## Ba2FeO3F (P4/nmm)
r2SCAN+U results
principal component of the electric field gradient at the iron site: 3.33 ×10²¹ V/m²
EFG asymmetry parameter η at the Fe site: 0.00
principal component of the electric field gradient at the fluorine site: -0.51 ×10²¹ V/m²
EFG asymmetry parameter η at the F site: 0.00

## Al$_{2}$Zn$_{2}$Au$_{7}$ (Imm2, no. 44)
r2SCAN results
principal component of the electric field gradient at the aluminum site: 1.30 ×10²¹ V/m²
EFG asymmetry parameter η at the Al site: 0.34
Al quadrupolar coupling constant C$_{Q}$ (absolute value): 4.61 MHz
frequency of the uppermost Al NQR line: 1.35 MHz

## Ga$_{2}$In$_{4}$Sr$_{3}$ (C2/m, no. 12)
r2SCAN results
principal component of the electric field gradient at the gallium site: 3.14 ×10²¹ V/m²
EFG asymmetry parameter η at the Ga site: 0.59
Ga quadrupolar coupling constant C$_{Q}$ (absolute value): 13.0 MHz
frequency of the uppermost Ga NQR line: 6.86 MHz

## LiGdCr2O8 (I-4m2)
r2SCAN results
principal component of the electric field gradient at the lithium site: 0.065 ×10²¹ V/m²
EFG asymmetry parameter η at the Li site: 0.00
Li quadrupolar coupling constant C$_{Q}$ (absolute value): 0.063 MHz
frequency of the uppermost Li NQR line: 0.032 MHz
principal component of the electric field gradient at the gadolinium site: 6.62 ×10²¹ V/m²
EFG asymmetry parameter η at the Gd site: 0.00

## Na$_{2}$H$_{2}$P$_{2}$O$_{6}$·6H$_{2}$O (C2/c, no. 15)
r2SCAN+rVV10 results
principal component of the electric field gradient at the sodium site: -0.44 ×10²¹ V/m²
EFG asymmetry parameter η at the Na site: 0.86
Na quadrupolar coupling constant C$_{Q}$ (absolute value): 1.10 MHz
frequency of the uppermost Na NQR line: 0.613 MHz
principal component of the electric field gradient at the phosphorus site: 3.78 ×10²¹ V/m²
EFG asymmetry parameter η at the P site: 0.15

## Ru$_{5}$Zr$_{2}$GeSi$_{2}$ (P4/mbm, no. 127)
r2SCAN results
principal component of the electric field gradient at the zirconium site: 6.09 ×10²¹ V/m²
EFG asymmetry parameter η at the Zr site: 0.71
Zr quadrupolar coupling constant C$_{Q}$ (absolute value): 25.9 MHz
frequency of the uppermost Zr NQR line: 7.20 MHz
principal component of the electric field gradient at the germanium site: 7.16 ×10²¹ V/m²
EFG asymmetry parameter η at the Ge site: 0.00

## Zn(O2)F2 (P2/c)
r2SCAN+rVV10 results
principal component of the electric field gradient at the zinc site: 3.75 ×10²¹ V/m²
EFG asymmetry parameter η at the Zn site: 0.02
Zn quadrupolar coupling constant C$_{Q}$ (absolute value): 11.1 MHz
frequency of the uppermost Zn NQR line: 3.32 MHz
principal component of the electric field gradient at the oxygen site: 14.3 ×10²¹ V/m²
EFG asymmetry parameter η at the O site: 0.01

## PtNi$_{2}$Rb$_{2}$S$_{4}$ (Fmmm, no. 69)
r2SCAN results
principal component of the electric field gradient at the rubidium site: -2.61 ×10²¹ V/m²
EFG asymmetry parameter η at the Rb site: 0.46
Rb quadrupolar coupling constant C$_{Q}$ (absolute value): 8.41 MHz
frequency of the uppermost Rb NQR line: 4.35 MHz
principal component of the electric field gradient at the nickel site: -12.8 ×10²¹ V/m²
EFG asymmetry parameter η at the Ni site: 0.34

## HgLiRbS$_{2}$ (I$\bar{4}$m2, no. 119)
r2SCAN+rVV10 results
principal component of the electric field gradient at the rubidium site: 0.22 ×10²¹ V/m²
EFG asymmetry parameter η at the Rb site: 0.00
Rb quadrupolar coupling constant C$_{Q}$ (absolute value): 0.699 MHz
frequency of the uppermost Rb NQR line: 0.350 MHz
principal component of the electric field gradient at the lithium site: -0.041 ×10²¹ V/m²
EFG asymmetry parameter η at the Li site: 0.00

## BiIrMg$_{2}$ (P4/mmm, no. 123)
r2SCAN results
principal component of the electric field gradient at the magnesium site: 1.26 ×10²¹ V/m²
EFG asymmetry parameter η at the Mg site: 0.00
Mg quadrupolar coupling constant C$_{Q}$ (absolute value): 6.07 MHz
frequency of the uppermost Mg NQR line: 1.82 MHz
principal component of the electric field gradient at the bismuth site: -25.1 ×10²¹ V/m²
EFG asymmetry parameter η at the Bi site: 0.00

## SnBa$_{4}$P (P4/mmm, no. 123)
r2SCAN results
principal component of the electric field gradient at the barium site: -1.27 ×10²¹ V/m²
EFG asymmetry parameter η at the Ba site: 0.18
Ba quadrupolar coupling constant C$_{Q}$ (absolute value): 7.22 MHz
frequency of the uppermost Ba NQR line: 3.63 MHz
principal component of the electric field gradient at the tin site: -0.33 ×10²¹ V/m²
EFG asymmetry parameter η at the Sn site: 0.00

## Be$_{2}$KAsH$_{2}$ (Cmcm, no. 63)
r2SCAN results
principal component of the electric field gradient at the hydrogen site: -0.69 ×10²¹ V/m²
EFG asymmetry parameter η at the H site: 0.51
H quadrupolar coupling constant C$_{Q}$ (absolute value): 0.048 MHz
frequency of the uppermost H NQR line: 0.042 MHz

## Ba4SnBi (I41/amd)
r2SCAN results
principal component of the electric field gradient at the bismuth site: -1.20 ×10²¹ V/m²
EFG asymmetry parameter η at the Bi site: 0.00
Bi quadrupolar coupling constant C$_{Q}$ (absolute value): 12.2 MHz
frequency of the uppermost Bi NQR line: 2.04 MHz

## GaPtLa$_{4}$ (P2$_{1}$/m, no. 11)
r2SCAN results
principal component of the electric field gradient at the gallium site: -3.00 ×10²¹ V/m²
EFG asymmetry parameter η at the Ga site: 0.13
Ga quadrupolar coupling constant C$_{Q}$ (absolute value): 12.4 MHz
frequency of the uppermost Ga NQR line: 6.22 MHz

## Sr$_{3}$VB$_{3}$O$_{9}$ (R$\bar{3}$, no. 148)
r2SCAN+U results
principal component of the electric field gradient at the strontium site: -5.37 ×10²¹ V/m²
EFG asymmetry parameter η at the Sr site: 0.30
Sr quadrupolar coupling constant C$_{Q}$ (absolute value): 39.6 MHz
frequency of the uppermost Sr NQR line: 6.55 MHz
principal component of the electric field gradient at the boron site: 2.72 ×10²¹ V/m²
EFG asymmetry parameter η at the B site: 0.17

## ZrLaGe$_{3}$ (P6$_{3}$/mmc, no. 194)
r2SCAN results
principal component of the electric field gradient at the lanthanum site: 3.61 ×10²¹ V/m²
EFG asymmetry parameter η at the La site: 0.00
La quadrupolar coupling constant C$_{Q}$ (absolute value): 18.0 MHz
frequency of the uppermost La NQR line: 3.85 MHz
principal component of the electric field gradient at the zirconium site: -4.00 ×10²¹ V/m²
EFG asymmetry parameter η at the Zr site: 0.00

## Li6Ce2UN6 (P-31m)
r2SCAN results
principal component of the electric field gradient at the lithium site: -0.14 ×10²¹ V/m²
EFG asymmetry parameter η at the Li site: 0.63
Li quadrupolar coupling constant C$_{Q}$ (absolute value): 0.133 MHz
frequency of the uppermost Li NQR line: 0.071 MHz
principal component of the electric field gradient at the nitrogen site: 0.73 ×10²¹ V/m²
EFG asymmetry parameter η at the N site: 0.64

## MnAgCs$_{2}$Cl$_{5}$ (Cmc2$_{1}$, no. 36)
r2SCAN+U+rVV10 results
principal component of the electric field gradient at the silver site: 5.52 ×10²¹ V/m²
EFG asymmetry parameter η at the Ag site: 0.57
principal component of the electric field gradient at the manganese site: -2.62 ×10²¹ V/m²
EFG asymmetry parameter η at the Mn site: 0.00
Mn quadrupolar coupling constant C$_{Q}$ (absolute value): 20.9 MHz
frequency of the uppermost Mn NQR line: 6.27 MHz

## Cu$_{2}$Ag$_{3}$Se$_{4}$ (P$\bar{1}$, no. 2)
r2SCAN results
principal component of the electric field gradient at the copper site: 3.37 ×10²¹ V/m²
EFG asymmetry parameter η at the Cu site: 0.09
Cu quadrupolar coupling constant C$_{Q}$ (absolute value): 17.9 MHz
frequency of the uppermost Cu NQR line: 8.98 MHz

## K$_{4}$H$_{3}$F (Pm$\bar{3}$m, no. 221)
r2SCAN results
principal component of the electric field gradient at the hydrogen site: 0.00 ×10²¹ V/m²
principal component of the electric field gradient at the fluorine site: 0.00 ×10²¹ V/m²

## Y3RhIr2ZnSn2 (Amm2)
r2SCAN results
principal component of the electric field gradient at the tin site: -3.15 ×10²¹ V/m²

## ZrGaBa$_{2}$Se$_{5}$ (Cmc2$_{1}$, no. 36)
r2SCAN+rVV10 results
principal component of the electric field gradient at the gallium site: 6.77 ×10²¹ V/m²
EFG asymmetry parameter η at the Ga site: 0.93
Ga quadrupolar coupling constant C$_{Q}$ (absolute value): 28.0 MHz
frequency of the uppermost Ga NQR line: 15.9 MHz
principal component of the electric field gradient at the zirconium site: -1.57 ×10²¹ V/m²
EFG asymmetry parameter η at the Zr site: 0.23

## TlLi$_{2}$IO$_{6}$ (R3, no. 146)
r2SCAN results
principal component of the electric field gradient at the thallium site: 6.03 ×10²¹ V/m²
EFG asymmetry parameter η at the Tl site: 0.00
principal component of the electric field gradient at the iodine site: -0.091 ×10²¹ V/m²
EFG asymmetry parameter η at the I site: 0.00
I quadrupolar coupling constant C$_{Q}$ (absolute value): 1.51 MHz
frequency of the uppermost I NQR line: 0.454 MHz

## InPd$_{2}$Ba (P6$_{3}$/mmc, no. 194)
r2SCAN results
principal component of the electric field gradient at the barium site: -14.1 ×10²¹ V/m²
EFG asymmetry parameter η at the Ba site: 0.00
Ba quadrupolar coupling constant C$_{Q}$ (absolute value): 80.3 MHz
frequency of the uppermost Ba NQR line: 40.1 MHz
principal component of the electric field gradient at the palladium site: 9.07 ×10²¹ V/m²
EFG asymmetry parameter η at the Pd site: 0.00